DFT results

At the PET-OMAD-S (machine-learned potential) level, Zr2HfGeO8 in I-4 shows a K0 of 209 GPa.
At the PBEsol level, rhombohedral KNaLiP in R3m, rhombohedral shows a K0 of 18 GPa.
At the r2SCAN level, cubic Y4CoIn in F-43m, cubic shows a K0 of 54 GPa.
According to r2SCAN, Si2OSe3 in P-4n2 has a K0 of 17 GPa.
At the r2SCAN level, monoclinic SrCaYRuO6 in P2_1, monoclinic shows a K0 of 150 GPa.
At the r2SCAN level, BaY2Si2O7F2 in P-1 shows a K0 of 94 GPa.
According to r2SCAN, TaNbZn4 in F-43m has a K0 of 163 GPa.
At the r2SCAN level, FeCoRuAl in F-43m shows a K0 of 206 GPa.
According to r2SCAN, Ba15CaO4F24 in Cm has a K0 of 57 GPa.
At the r2SCAN level, triclinic Mg2Zr5O12 in P-1, triclinic shows a K0 of 184 GPa.
According to r2SCAN, Sr3Rh7Ga2 in R-3m has a K0 of 125 GPa.
At the r2SCAN level, tetragonal RhPt3 in I4/mmm, tetragonal shows a K0 of 253 GPa.
According to r2SCAN, monoclinic Mg2Sn9O13 in C2/m, monoclinic has a K0 of 55 GPa.
At the r2SCAN level, monoclinic RuSbTe in P2_1, monoclinic shows a K0 of 116 GPa.
At the HSE06 level, tetragonal Mo2RhAl in P4/mmm, tetragonal shows a K0 of 241 GPa.
At the r2SCAN level, η-Nb3Ni2Si shows a K0 of 199 GPa.